r2SCAN meta-GGA gives Zr2NiP2 in P6_3/mmc, no. 194 an incompressibility of 168 GPa. r2SCAN meta-GGA predicts that ordered Ba0.75Sr0.25Zn2 in P3m1, no. 156 has an incompressibility of 34 GPa. PET-OMAD-S (machine-learned potential) gives BiGaO3 in R3c, no. 161 an incompressibility of 119 GPa. r²SCAN+rVV10 predicts that BiZr2O2 in I4/mmm, no. 139 has an incompressibility of 147 GPa. r2SCAN meta-GGA gives InSi23 in Pm-3n an incompressibility of 83 GPa. r2SCAN meta-GGA predicts that Mo3B in Cmcm, no. 63 has an incompressibility of 287 GPa. PET-OMat-S (machine-learned potential) predicts that MgZnSeTe in Cc, no. 9 has an incompressibility of 43 GPa. r2SCAN meta-GGA gives CoFeN2 in P-4m2 an incompressibility of 145 GPa. r2SCAN meta-GGA predicts that SrZn in Cmcm, no. 63 has an incompressibility of 26 GPa. r2SCAN meta-GGA gives TiMoGaC in P63mc an incompressibility of 183 GPa. r2SCAN meta-GGA gives Sr4Mg3In in P4/mmm, no. 123 an incompressibility of 23 GPa. r²SCAN+U predicts that Sr3CaNi2W2O12 in P1, no. 1 has an incompressibility of 155 GPa. r2SCAN meta-GGA predicts that NaSr4B3N6 in Im-3m, no. 229 has an incompressibility of 79 GPa. DFT (PBEsol) predicts that SrZrP2O8 in C2/m has an incompressibility of 63 GPa. DFT (PBEsol) gives ZrTaHf2 in Fm-3m, no. 225 an incompressibility of 124 GPa. r2SCAN meta-GGA predicts that ordered Ga0.2Al0.8N in Imm2, no. 44 (at the lattice parameters of InAl4N5) has an incompressibility of 162 GPa. r2SCAN meta-GGA gives SrPdCuSi2 in I-4m2, no. 119 an incompressibility of 98 GPa. DFT (PBEsol) gives Sr2AgAuPSb in Cm, no. 8 an incompressibility of 58 GPa. r2SCAN meta-GGA gives Co4Si5 in P2_1/m, no. 11 an incompressibility of 196 GPa. r2SCAN meta-GGA gives Y8P3S4 in C2/m, no. 12 an incompressibility of 88 GPa. SevenNet-0 (machine-learned potential) gives Cu2HgSnSeTe3 in Cm, no. 8 an incompressibility of 46 GPa. r²SCAN+rVV10 predicts that BaRh2Bi2 in P2_1/m, no. 11 has an incompressibility of 86 GPa. r²SCAN+rVV10 gives 1T-HfSe2 an incompressibility of 35 GPa. HSE06 hybrid DFT predicts that TiPtPd2 in P4/mmm, no. 123 has an incompressibility of 221 GPa.